DFT results

With r2SCAN, we obtain for half-Heusler ScNiSb (F-43m) a mean energy of the longitudinal polar phonons of 31 meV.
Calculations on GaPO2S2 (C2, no. 5) with r2SCAN yield a mean energy of the longitudinal polar phonons of 53 meV.
With r2SCAN, we obtain for SrYCuSe3 (Cmcm) a mean energy of the longitudinal polar phonons of 24 meV.
Calculations on Ba2YInS5 (Cmc21) with r²SCAN+rVV10 and r²SCAN yield a mean energy of the longitudinal polar phonons of 32 meV.
With r²SCAN+rVV10 and r²SCAN, we obtain for MgCdTe2 (P3m1) a mean energy of the longitudinal polar phonons of 26 meV.
With r²SCAN+rVV10 and r²SCAN, we obtain for InAsSe3 (Cmc2_1, no. 36) a mean energy of the longitudinal polar phonons of 22 meV.